monoclinic AsN3Th3 (C2/m) by r²SCAN -> total magnetic moment per formula unit 0.00 μB
trigonal Br2Ge4InSe (P-3m1) by r²SCAN+rVV10 -> net magnetic moment 0.00 μB/formula unit
tetragonal AlRu2Y2 (P4/mbm) by r²SCAN -> total spin moment 0.00 μB/formula unit
rhombohedral B2CaO6Sc (R-3) by r²SCAN -> total magnetic moment per formula unit 1.0 μB